{"compound": "GaIn7P8", "space_group": "F-43m", "system": "at T = 300 K", "method": "r2SCAN+rVV10", "median free path (heat carriers) [nm]": 480, "median speed (heat carriers) [km/s]": 2.3, "median lifetime (heat carriers) [ps]": 180}
{"compound": "GaPSe3S", "space_group": "P1", "system": "at T = 300 K", "method": "r2SCAN+rVV10", "median free path (heat carriers) [nm]": 52, "median speed (heat carriers) [km/s]": 2.1, "median lifetime (heat carriers) [ps]": 24}
{"compound": "PdNa2S2", "space_group": "Cmc21", "system": "at T = 300 K", "method": "r2SCAN meta-GGA", "median free path (heat carriers) [nm]": 9.7, "median speed (heat carriers) [km/s]": 2.4, "median lifetime (heat carriers) [ps]": 3.7}
{"compound": "Gd2GeO5", "space_group": "P21/c", "system": "at T = 300 K", "method": "r2SCAN meta-GGA", "median free path (heat carriers) [nm]": 15, "median speed (heat carriers) [km/s]": 2.6, "median lifetime (heat carriers) [ps]": 5.7}
{"compound": "MoRb2S4", "space_group": "Pnma", "system": "at T = 300 K", "method": "r2SCAN+rVV10", "median free path (heat carriers) [nm]": 7.4, "median speed (heat carriers) [km/s]": 1.7, "median lifetime (heat carriers) [ps]": 4.2}
{"compound": "CrAlMgO4 spinel", "space_group": "Imma", "system": "at T = 300 K", "method": "r2SCAN+U", "median free path (heat carriers) [nm]": 130, "median speed (heat carriers) [km/s]": 5.1, "median lifetime (heat carriers) [ps]": 25}
{"compound": "TaS3", "space_group": "C2/m", "system": "at T = 600 K", "method": "r2SCAN+rVV10", "median free path (heat carriers) [nm]": 22, "median speed (heat carriers) [km/s]": 2.2, "median lifetime (heat carriers) [ps]": 8.4}
{"compound": "CuCaN", "space_group": "P42/mmc", "system": "at T = 300 K", "method": "r2SCAN meta-GGA", "median free path (heat carriers) [nm]": 14, "median speed (heat carriers) [km/s]": 3.0, "median lifetime (heat carriers) [ps]": 5.1}
{"compound": "ThLi2P2", "space_group": "P-3m1", "system": "at T = 600 K", "method": "r2SCAN meta-GGA", "median free path (heat carriers) [nm]": 26, "median speed (heat carriers) [km/s]": 2.6, "median lifetime (heat carriers) [ps]": 8.7}
{"compound": "AlIn2P3", "space_group": "I-4m2", "system": "at T = 600 K", "method": "r2SCAN meta-GGA", "median free path (heat carriers) [nm]": 220, "median speed (heat carriers) [km/s]": 2.8, "median lifetime (heat carriers) [ps]": 75}
{"compound": "WTmO4Cl", "space_group": "P-1", "system": "at T = 600 K", "method": "r2SCAN meta-GGA", "median free path (heat carriers) [nm]": 9.3, "median speed (heat carriers) [km/s]": 2.2, "median lifetime (heat carriers) [ps]": 3.8}
{"compound": "MnHfSe4", "space_group": "P2/m", "system": "at 300 K", "method": "r2SCAN+rVV10", "median free path (heat carriers) [nm]": 57, "median speed (heat carriers) [km/s]": 2.0, "median lifetime (heat carriers) [ps]": 24}
{"compound": "HfTi3O8", "space_group": "P-1", "system": "at 600 K", "method": "r2SCAN meta-GGA", "median free path (heat carriers) [nm]": 4.8, "median speed (heat carriers) [km/s]": 3.3, "median lifetime (heat carriers) [ps]": 1.4}
{"compound": "CrAlF6", "space_group": "R-3", "system": "at T = 300 K", "method": "r2SCAN+U", "median free path (heat carriers) [nm]": 29, "median speed (heat carriers) [km/s]": 3.6, "median lifetime (heat carriers) [ps]": 6.9}
{"compound": "Ba2AlSbO6", "space_group": "Fm-3m", "system": "at 600 K", "method": "r2SCAN meta-GGA", "median free path (heat carriers) [nm]": 23, "median speed (heat carriers) [km/s]": 3.7, "median lifetime (heat carriers) [ps]": 4.7}
{"compound": "Ca2NbWO6", "space_group": "P21/c", "system": "at 600 K", "method": "r2SCAN+U", "median free path (heat carriers) [nm]": 15, "median speed (heat carriers) [km/s]": 3.3, "median lifetime (heat carriers) [ps]": 3.7}
{"compound": "TbInO3", "space_group": "P63cm", "system": "at 300 K", "method": "r2SCAN meta-GGA", "median free path (heat carriers) [nm]": 150, "median speed (heat carriers) [km/s]": 2.8, "median lifetime (heat carriers) [ps]": 35}
{"compound": "ScSiSe3", "space_group": "R-3", "system": "at T = 600 K", "method": "r2SCAN+rVV10", "median free path (heat carriers) [nm]": 36, "median speed (heat carriers) [km/s]": 2.6, "median lifetime (heat carriers) [ps]": 11}
{"compound": "CuCo2P2O8", "space_group": "P-1", "system": "at T = 600 K", "method": "r2SCAN+U", "median free path (heat carriers) [nm]": 23, "median speed (heat carriers) [km/s]": 3.0, "median lifetime (heat carriers) [ps]": 6.1}
{"compound": "CrAgOF4", "space_group": "P-1", "system": "at T = 300 K", "method": "r2SCAN+U", "median free path (heat carriers) [nm]": 7.4, "median speed (heat carriers) [km/s]": 2.9, "median lifetime (heat carriers) [ps]": 2.8}
{"compound": "Pt2NiZnO6", "space_group": "Cmmm", "system": "at T = 300 K", "method": "r2SCAN+U", "median free path (heat carriers) [nm]": 120, "median speed (heat carriers) [km/s]": 3.3, "median lifetime (heat carriers) [ps]": 31}
{"compound": "Hf3Te2", "space_group": "I4/mmm", "system": "at T = 300 K", "method": "r2SCAN+rVV10", "median free path (heat carriers) [nm]": 39, "median speed (heat carriers) [km/s]": 1.9, "median lifetime (heat carriers) [ps]": 17}
{"compound": "SmBO3", "space_group": "P-1", "system": "at 300 K", "method": "r2SCAN meta-GGA", "median free path (heat carriers) [nm]": 20, "median speed (heat carriers) [km/s]": 2.8, "median lifetime (heat carriers) [ps]": 6.1}
{"compound": "Ga2Sr2O5", "space_group": "Pbca", "system": "at T = 600 K", "method": "r2SCAN meta-GGA", "median free path (heat carriers) [nm]": 18, "median speed (heat carriers) [km/s]": 3.1, "median lifetime (heat carriers) [ps]": 5.8}